Computed values

With the study of adsorption in HSE06+D4 (starting from r2SCAN's structures), we obtain for the (001) surface plane of tetragonal zirconium orthogermanate in I4₁/a, tetragonal an OH adsorption energy (HSE06+D4) of 1.96 eV.